DFT results

Ca2MnO4 [Cmce] by HSE06 => size of the largest magnetic moment inside any manganese atomic sphere 2.53 μB [measured: Ca2MnO4 (K2NiF4 type): ordered moment 2 μB (for Mn, neutron diffraction)]
BiMgF6 [P-31c] by HSE06 => size of the largest magnetic moment inside any bismuth atomic sphere 0.16 μB, size of the largest magnetic moment inside any fluorine atomic sphere 0.12 μB
LiSr4Mo3O12 [No. 229] by HSE06 => size of the largest magnetic moment inside any molybdenum atomic sphere 0.47 μB
Ni3VTe2S2 [Cmm2] by HSE06 => size of the largest magnetic moment inside any nickel atomic sphere 0.94 μB
CsSnVBr6 [No. 149] by HSE06 => size of the largest magnetic moment inside any vanadium atomic sphere 2.44 μB, size of the largest magnetic moment inside any tin atomic sphere 0.19 μB
Mg30AlVO32 [P4/mmm] by HSE06 => size of the largest magnetic moment inside any vanadium atomic sphere 2.57 μB
Sr3Cu2O4Cl2 [I4/mmm] by HSE06 => size of the largest magnetic moment inside any copper atomic sphere 0.66 μB
C2H14F2Fe2N2O10S2 [No. 2] by HSE06 => size of the largest magnetic moment inside any iron atomic sphere 3.44 μB
Y3Fe4CmO12 [No. 6] by HSE06 => max abs(mCm) within atomic spheres 6.38 μB, size of the largest magnetic moment inside any iron atomic sphere 3.98 μB
K4Cr3Cl10 [I4/mmm] by HSE06 => size of the largest magnetic moment inside any chromium atomic sphere 3.60 μB
Pa6CCl15 [No. 107] by HSE06 => size of the largest magnetic moment inside any protactinium atomic sphere 0.87 μB
CaLaAgFeO6 [No. 7] by HSE06 => size of the largest magnetic moment inside any iron atomic sphere 3.15 μB
eriochalcite (CuCl2·2H2O) by HSE06 => size of the largest magnetic moment inside any copper atomic sphere 0.75 μB
K3ZnF6 [P21/c] by HSE06 => size of the largest magnetic moment inside any zinc atomic sphere 0.32 μB, size of the largest magnetic moment inside any fluorine atomic sphere 0.21 μB
Sr3YFe2O8 [No. 8] by HSE06 => size of the largest magnetic moment inside any iron atomic sphere 3.88 μB, size of the largest magnetic moment inside any oxygen atomic sphere 0.22 μB
Co2V2O5(SeO3)2 [P21/m] by HSE06 => size of the largest magnetic moment inside any cobalt atomic sphere 2.63 μB
TlMnSbI6 [No. 149] by HSE06 => size of the largest magnetic moment inside any manganese atomic sphere 4.62 μB
Li3UO4 [No. 139] by HSE06 => size of the largest magnetic moment inside any uranium atomic sphere 0.83 μB
Yb2Pd(BO3)2 [No. 2] by HSE06 => size of the largest magnetic moment inside any palladium atomic sphere 0.73 μB, size of the largest magnetic moment inside any ytterbium atomic sphere 0.50 μB
NiPt2F11 [No. 72] by HSE06 => size of the largest magnetic moment inside any nickel atomic sphere 1.80 μB, size of the largest magnetic moment inside any platinum atomic sphere 0.21 μB
MoSe2Cl12 [No. 43] by HSE06 => size of the largest magnetic moment inside any molybdenum atomic sphere 1.35 μB
Bi3Ir3O11 [Pn-3] by HSE06 => size of the largest magnetic moment inside any iridium atomic sphere 0.47 μB, size of the largest magnetic moment inside any oxygen atomic sphere 0.19 μB
CoPtSbO6 [No. 102] by HSE06 => size of the largest magnetic moment inside any cobalt atomic sphere 3.12 μB, size of the largest magnetic moment inside any oxygen atomic sphere 0.10 μB
Cs2RbMnO4 [No. 44] by HSE06 => size of the largest magnetic moment inside any manganese atomic sphere 1.58 μB
KVMoF6 [P312] by HSE06 => size of the largest magnetic moment inside any vanadium atomic sphere 2.28 μB, size of the largest magnetic moment inside any molybdenum atomic sphere 1.76 μB
FeSe2O5 [Pbcn] by HSE06 => size of the largest magnetic moment inside any iron atomic sphere 3.51 μB
FeMoO4F [No. 129] by HSE06 => size of the largest magnetic moment inside any iron atomic sphere 4.08 μB
CdCoPuO6 [No. 163] by HSE06 => size of the largest magnetic moment inside any plutonium atomic sphere 1.37 μB, size of the largest magnetic moment inside any oxygen atomic sphere 0.10 μB
Tl2CuBr4 [No. 123] by HSE06 => size of the largest magnetic moment inside any copper atomic sphere 0.53 μB
CeMgInCl6 [P-31c] by HSE06 => size of the largest magnetic moment inside any cerium atomic sphere 0.98 μB
MgMn2(PO4)2 [No. 38] by HSE06 => size of the largest magnetic moment inside any manganese atomic sphere 4.18 μB
Pd2SnS3 [No. 164] by HSE06 => size of the largest magnetic moment inside any palladium atomic sphere 0.87 μB